First-principles data

Crystal  Symmetry  Case  Method  Remark  Result
Zr3InN  Pm-3m, cubic  -  HSE06  -  elastic constant C11 38.21 GPa; elastic constant C12 205.5 GPa; elastic constant C44 -5.90 GPa
LiMgAs  P4/nmm  -  r2SCAN  -  formation energy -0.76 eV/atom
Ca2Pd3As  R-3m, rhombohedral  -  PBEsol  -  formation energy -0.79 eV/atom
TlUV2O8  P-3m1  -  r²SCAN+U  -  mean electron effective mass 1.80 m_e
zinc-blende SiGe  F-43m  B on Ge's site next to interstitial F, an ordered alloy  r2SCAN  B_Ge–F_i can rearrange into a lower defect  metastable transition level above valence band (-1/-2) 0.33 eV
PtAu4Mg4  I4/mmm  -  LDA (VWN)  -  density of states within about 0.2 eV of the Fermi level 0.337 states/eV per atom
Ba3YInS6  R-3c, rhombohedral  electrons  HSE06 + SOC  -  Seebeck coefficient at 900 K (doping 1e+18 per cm³) -691 μV/K; Seebeck coefficient at 900 K (doping 1e+19 per cm³) -494 μV/K; Seebeck coefficient at 900 K (doping 1e+20 per cm³) -304 μV/K; Seebeck coefficient at 900 K (doping 1e+21 per cm³) -140 μV/K
MnCo2Al  Fm-3m, cubic  -  TPSS  -  volume 11.2 Å³/atom
MnB4  Immm, orthorhombic  -  r2SCAN  -  electrons per atom (filled shells, Mn 3d) 5.9; band centre from the Fermi level (filled shells, Mn 3d) -3.15 eV; electrons per atom (filled shells, B 2p) 2.4; band centre from the Fermi level (filled shells, B 2p) -6.04 eV
Y2RhIr4B4  Fmmm  -  r2SCAN  -  interband ε2 (0.5 eV) 23; interband ε2 (0.75 eV) 13; interband ε2 (1 eV) 23; interband ε2 (1.25 eV) 27; interband ε2 (1.5 eV) 24; interband ε2 (2 eV) 19
SrMgFe(PO4)2  P-1, triclinic  -  r²SCAN+U shifted to the HSE06 gap  -  refractive index at long wavelengths 1.69; electronic permittivity 2.84; refractive index at 589 nm 1.70; birefringence at long wavelengths 0.020; birefringence at 589 nm 0.021; Abbe number 62
Ca2SrZr2O7  I4/mmm  -  HSE06  -  calculated band gap 4.60 eV
Y3Mg3Au2Al  P-62m, hexagonal  -  r2SCAN  -  interband ε2 (3 eV) 8.0; interband ε2 (5 eV) 6.8
CdSiP2  I-42d  P on Si's site  r²SCAN with HSE06 band edges  -  transition level above valence band (+1/0) 1.80 eV; transition level below conduction band (+1/0) 0.21 eV; transition level above valence band (0/-1) 1.81 eV; transition level below conduction band (0/-1) 0.20 eV
wurtzite-derived ZnSiN2  -  point defect V_Zn  r²SCAN with HSE06 band edges  further charges may be stable  zero phonon line (electron capture at charge -1) 3.07 eV; relaxation energy (electron capture at charge -1) 0.68 eV; mean phonon energy (electron capture at charge -1) 84 meV; lower bound on the Huang Rhys factor (electron capture at charge -1) 8.0; classical barrier to nonradiative capture (electron capture at charge -1) 2.12 eV; emission peak if radiative (electron capture at charge -1) 2.39 eV
ordered Mg0.5Hg0.5Se  I-42d, tetragonal  under uniaxial strain of -2% in the [001] direction  HSE06  -  lattice constant a 6.095 Å; lattice constant c 11.95 Å; density 5.729 g/cm³; mean distance to the nearest neighbour 2.599 Å; shortest distance from Se to its first shell of neighbours 2.575 Å; longest distance from Se to its first shell of neighbours 2.671 Å